- ordered Si$_{0.25}$Ge$_{0.75}$O$_2$ (P-4), biaxially strained by +2.4% in the (001) plane: r²SCAN lowest zone-center optical phonon frequency (negative if imaginary) 37.30 cm⁻¹
- Cs$_2$SnBr$_2$Cl$_2$ (I4/mmm): r2SCAN+rVV10 E above hull 7 meV/atom, crystal binding energy relative to isolated atoms 3.24 eV atom⁻¹, calculated density 3.77 g/cm³, energy of formation including the spin-orbit interaction -1.720 eV atom⁻¹
- MgSiAsP (Cc), substitutional O on the P site ($\mathrm{O_{P}}$), growth conditions giving the lowest defect formation energy: r2SCAN with HSE06 band edges midgap formation energy 2.13 eV
- Ta$_4$Mo$_3$ (I4/mmm), -2% uniaxial deformation along [100]: GGA-PBEsol near-Fermi-level density of states (DOS, window half-width ≈ 0.2 eV) 0.760 states/eV per atom, total energy per atom referenced to zero strain 5.402 meV/atom, σ$_{uniaxial}$ (tensile > 0) -5.654 GPa
- HfTaZnGa (I-4m2): r²SCAN calculated density 12.21 g/cm³, mean NN distance 2.858 Å, lattice constant a 4.120 Å, cell parameter along the c axis 7.924 Å, average of the 12 shortest interatomic distances from the Ta site 2.876 Å
- Li$_4$(BH$_4$)(NH$_2$)$_3$ (I2$_1$3): r²SCAN (remark: without LO-TO splitting) highest Γ-point phonon frequency 3498 cm⁻¹
- TiNi3 on ZnTe(001): r²SCAN interface energy 1.23 J m-2
- ordered Sc$_3$Hf$_{0.5}$Zr$_{1.5}$ (P2$_1$/m): r²SCAN net magnetization 0.2 μB/atom